First-principles data

Within r²SCAN+rVV10, In1 La2 O1 Y1 [P4/mmm, tetragonal] is found to have a reflectivity for light of wavelength 450 nm of 52 %, a reflectivity for light of wavelength 550 nm of 55 %, a reflectivity for light of wavelength 633 nm of 61 % and a reflectivity for light of wavelength 650 nm of 62 %.
In3 La2 Zn3 [Pmmm, orthorhombic] was studied in r²SCAN, where its ħω_p equals 4.03 eV, its square root of the mean-square Fermi velocity equals 5.51 ×10⁵ m/s, its product of electrical resistivity ρ and carrier mean free path λ equals 18.0 ×10⁻¹⁶ Ω m², its ω$_p$,min equals 3.22 eV, its maximum plasma frequency equals 4.80 eV and its product of resistivity and electron mean free path along the most favourable axis equals 12.7 ×10⁻¹⁶ Ω m².
Within r²SCAN, Ni3 O6 Pt1 [R3, rhombohedral] is found to have a mean atomic volume of 10 Å3/atom.
B1 Se5 Y6 [C2/m, monoclinic] was studied in r²SCAN, where its small-sphere absorption in water over the 400–700 nm range equals 18 μm²/μm³ and its small-sphere absorption in water over the 700–1350 nm range equals 19 μm²/μm³.
Within GGA-PBEsol, Lu6Se5 [C2/m] is found to have a D$_{calc}$ of 9.709 g/cm3, an average distance from each atom to its closest neighbor of 2.752 Å, a length of lattice vector a of 6.728 Å, a length of lattice vector b of 11.64 Å, a c of 6.717 Å and a conventional-cell β of 110.0 degrees.
TiCr2B4 [Immm] was studied in r²SCAN, where its shortest B–B distance equals 1.76 Å, its minimum Cr–B interatomic distance equals 2.19 Å and its minimum Ti–B interatomic distance equals 2.32 Å.
Within r²SCAN+U, Mn4O7F [Cc] is found to have an opposite-spin valence band edge below the VBM of 0.74 eV and a spin splitting between the conduction band edges of 0.42 eV.
Within r²SCAN, Hg1 O2 Sr1 [R$\bar{3}$m, rhombohedral] (T/K = 300) is found to have a 50% thermal conductivity accumulation frequency of 38 cm-1 and a 90% thermal conductivity accumulation frequency of 117 cm-1.
Within r²SCAN, barium dititanate [Pmmn, orthorhombic] is found to have a ΔE$_f$ of -3.4 eV/atom.
Within r²SCAN, O6 Sr1 Te1 Zr1 [P312, trigonal] (T/K = 600) is found to have a wavenumber below which modes carry 50% of the heat in a polycrystal with 100 nm grains of 71 cm-1 and a wavenumber below which modes carry 90% of the heat in a polycrystal with 100 nm grains of 261 cm-1.
iron(II) oxide [P6$_3$mc, hexagonal] (same cell size and shape as CoO) was studied in LDA, where its magnetization M equals 1.0 μB per atom.
Within PBE0, Li2AgF6 [P42/mnm] is found to have a computed direct band gap of 3.12 eV, a D$_{calc}$ of 3.78 g/cm3 and an energy above the convex hull of competing phases of 51 meV per atom.
Within r²SCAN+rVV10, Rb2BaO2 [P-3m1] is found to have a minimum Rb–O interatomic distance of 2.69 Å and a minimum Ba–O interatomic distance of 2.78 Å.
Within r²SCAN+rVV10, a carbon(0001) slab [R$\bar{3}$m, rhombohedral] (terminated by C over C) is found to have a surface relaxation Δz of the outer C atoms (relative to the slab center, outward positive) of 0.01 Å.
Fdd2 PtF4(100) on Fm-3m Li2O(111) was studied in r²SCAN+rVV10 with HSE06 band edges, where its valence band offset ΔE$_v$ (positive if lower in Li$_2$O) equals -1.00 eV and its conduction band offset ΔE$_c$ (positive if lower in Li$_2$O) equals -4.37 eV.
Within HSE, Cl4 H2 Ho1 Nd1 [P$\bar{6}$m2, hexagonal] (remark: 4f levels left out) is found to have a computed band gap of 5.1 eV.
ordered Au$_3$In$_{0.5}$Al$_{0.5}$ [C2/m, monoclinic] was studied in r²SCAN, where its occupation n_3p per Al atom equals 2.3 and its occupied Al 3p band centre relative to E$_F$ equals -4.59 eV.
Interstitial Zr in ZrOTe [P4/nmm] was studied in r²SCAN+rVV10 with HSE06 band edges (remark: further charges may be stable), where its (3+/2+) triple donor level above the valence band equals 0.49 eV and its (3+/2+) triple donor level below the conduction band equals 0.80 eV.
Al1 Cu1 [Pmmn, orthorhombic] was studied in r²SCAN, where its average Bader volume per Cu atom equals 17.0 Å^3 and its average Bader volume per Al atom equals 9.4 Å^3.
Within r²SCAN, the (101) surface of GdAg2Si2 [I4/mmm] (ending in Gd over Ag) is found to have an electron work function of 2.8 eV.
Within r²SCAN+U, Cs2 Cu1 O5 V1 [P2$_1$/m, monoclinic] is found to have a shear modulus of 10 GPa and an elastic modulus of 26 GPa.
N5 Sc4 Ta1 [Immm, orthorhombic] was studied in r²SCAN, where its unscreened free-carrier plasma energy ħω_p equals 4.55 eV, its lowest principal unscreened plasma frequency equals 2.21 eV, its first (lowest) plasmon energy equals 2.04 eV, its spectral width of the transmission window above the plasmon equals 0.00 eV, its plasmonic figure of merit −ε′/ε″ at 633 nm equals 1.1 and its solar absorptance of an opaque sample equals 46 %.
Cr2 N3 Ti2 [I4/mmm, tetragonal] (shear strain of +6.75% between the [110] and [001] directions) was studied in PBEsol+DMFT, where its largest long-lived d-shell local moment in the paramagnetic state equals 1.178 Bohr magnetons, its largest equal-time local magnetic moment of any d shell equals 2.271 Bohr magnetons and its m*/m$_{band}$ equals 2.276.
LaPd2P2 [P4/nmm] was studied in r²SCAN, where its single-crystal elastic constant C11 equals 193 GPa, its single-crystal elastic constant C12 equals 95.1 GPa, its single-crystal elastic constant C13 equals 99.4 GPa, its single-crystal elastic constant C33 equals 208 GPa, its single-crystal elastic constant C44 equals 62.5 GPa and its single-crystal elastic constant C66 equals 40.2 GPa.
Within r²SCAN+rVV10, Na2TlPmI6 [R3] (remark: 4f levels left out) is found to have an E$_{hull}$ of 38 meV per atom, a D$_{calc}$ of 4.70 g/cm3 and a DFT+SOC formation energy of -1.327 eV/atom.
an Al2 Cu2 Nb1 Ta1(113) slab [Amm2, orthorhombic] was studied in r²SCAN, where its surface energy equals 2.4 J m-2.
Ag3 Y2 Zn1 [Pmm2, orthorhombic] was studied in r²SCAN, where its electric field gradient V$_{zz}$ at Zn equals 8.36 ×10²¹ V/m², its asymmetry parameter of the electric field gradient at Zn equals 0.17, its modulus of the zinc nuclear quadrupole coupling e²Qq/h equals 24.7 MHz and its highest NQR transition frequency for Zn equals 7.35 MHz.
Co1 Fe5 Ir6 [C2/m, monoclinic] was studied in r²SCAN, where its minimum Fe–Ir interatomic distance equals 2.60 Å and its minimum Co–Ir interatomic distance equals 2.61 Å.
Mo1 O6 Sr2 Tm1 [C2/m, monoclinic] was studied in r²SCAN+U, where its ΔE$_f$ equals -3.1 eV/atom.
Within r²SCAN+rVV10 and r²SCAN, Sr4BiAsO [I4mm] is found to have an electron polaron coupling constant α of 1.07, a polaron binding energy for electrons of 26 meV, an electron effective mass including polaronic renormalisation of 0.32 m0, a Fröhlich coupling constant α for holes of 1.54 and a h⁺ polaron binding energy of 37 meV.
Within r²SCAN, D022 tantalum trialuminide (+2% biaxial (001) strain at constant perpendicular cell length) (remark: without LO-TO splitting) is found to have a top zone-centre optical mode of 338 cm-1.
Within GGA-PBEsol, Al5 B3 Zr4 [P$\bar{6}$m2, hexagonal] is found to have a v$_t$ (polycrystal) of 4.223 km/s and an elastic Debye temperature θ$_D$ of 566.3 K.